Computed values

At the GGA-PBE level, tetragonal ZrNi₂ZnSb₂ in P-4m2, tetragonal shows a total spin moment per formula unit of 0.00 μB.
At the HSE06 level, monoclinic BaF₂ (barium fluoride) in P2₁/m, monoclinic shows a total spin moment per formula unit of 0.00 μB.
At the r²SCAN level, NdRuO3 in Pnma (remark: 4f moments left out) shows a total spin moment per formula unit of 0.00 μB.
According to HSE06, trigonal Cr₂Ga₂Se₅ in P-3m1, trigonal (remark: another spin order may be lower) has a total spin moment per formula unit of 7.94 μB.
At the SCAN+rVV10 level, orthorhombic FeI₄ in Cmmm, orthorhombic shows a total spin moment per formula unit of 0.00 μB.
According to r²SCAN, orthorhombic Y₂Al₃ in Immm, orthorhombic has a total spin moment per formula unit of 0.94 μB.
At the r2SCAN+U level, triclinic Mn₅OF₁₁ in P1, triclinic (remark: the magnetic order is undecided) shows a total spin moment per formula unit of 22.00 μB.
According to r²SCAN, orthorhombic FeRhPd₂ in Pmmn, orthorhombic has a total spin moment per formula unit of 5.17 μB.
At the r²SCAN level, YSc2S4 in C2/m shows a total spin moment per formula unit of 0.00 μB.
According to r2SCAN+U, monoclinic Zn₃Ni₂Mn₄O₁₂ in C2/c, monoclinic has a total spin moment per formula unit of 10.00 μB.
At the r²SCAN level, cubic Ti₃TaC₃N in Pm-3m, cubic shows a total spin moment per formula unit of 0.00 μB.
According to GGA-PBEsol, tetragonal FeGa₄Al in I4/mcm, tetragonal has a total spin moment per formula unit of 0.64 μB.
According to r²SCAN, hexagonal Ta₃In₂C₂ in P6₃/mmc, hexagonal has a total spin moment per formula unit of 0.00 μB.
At the r2SCAN+U level, trigonal Na₂Mn₃F₁₂ in P312, trigonal (remark: the magnetic order is undecided) shows a total spin moment per formula unit of 11.00 μB.
At the GGA-PBE level, orthorhombic BaHfCl₆ in Fddd, orthorhombic shows a total spin moment per formula unit of 0.00 μB.
According to r²SCAN, KNa2As in Fm-3m has a total spin moment per formula unit of 0.00 μB.
According to OFR2, Fe4Co8InGa3 in Pm-3m (remark: another spin order may be lower) has a total spin moment per formula unit of 20.14 μB.
At the HSE06 level, trigonal AgCu₂Ga₃O₆ in P-3m1, trigonal shows a total spin moment per formula unit of 0.00 μB.
According to r²SCAN, monoclinic Ta₃Mo₃C in Cm, monoclinic has a total spin moment per formula unit of 0.00 μB.
According to r²SCAN, tetragonal CaMnSb₂ in P4/nmm, tetragonal has a total spin moment per formula unit of 0.00 μB.
According to r²SCAN, cubic Sc₄CoAl in F-43m, cubic (remark: the magnetic order is undecided) has a total spin moment per formula unit of 0.32 μB.
According to GGA-PBEsol, hexagonal Co₉Ni₂Ir in P-62m, hexagonal (remark: another spin order may be lower) has a total spin moment per formula unit of 16.34 μB.
At the r2SCAN+rVV10 level, trigonal PbGeI₃ in P-3m1, trigonal shows a total spin moment per formula unit of 0.00 μB.
According to r2SCANh, orthorhombic Sr₂CaWO₆ in Pmmn, orthorhombic has a total spin moment per formula unit of 0.00 μB.
At the r²SCAN level, hexagonal La₁₂Ni₂₃Rh₃₆Pd in P-6m2, hexagonal shows a total spin moment per formula unit of 0.00 μB.
At the r2SCAN+rVV10 level, triclinic MoNCl₃ (molybdenum nitride trichloride) in P-1, triclinic shows a total spin moment per formula unit of 0.00 μB.
At the r²SCAN level, orthorhombic ScMn₂CP in Cmcm, orthorhombic shows a total spin moment per formula unit of 0.00 μB.
According to GGA-PBEsol, lithiophilite (lithium manganese phosphate) (remark: in its own antiferromagnetic order) has a total spin moment per formula unit of 0.00 μB.
According to r²SCAN, triclinic Cr₇TiO₁₂ in P1, triclinic has a total spin moment per formula unit of 2.0 μB.
At the r²SCAN level, NbOsSb in F-43m shows a total spin moment per formula unit of 0.00 μB.
According to PBE0, cubic BaS (barium sulfide) in Pm-3m, cubic has a total spin moment per formula unit of 0.00 μB.
At the GGA-PBEsol level, MnFePt2 in P4/mmm (remark: not the ground state) shows a total spin moment per formula unit of 6.75 μB.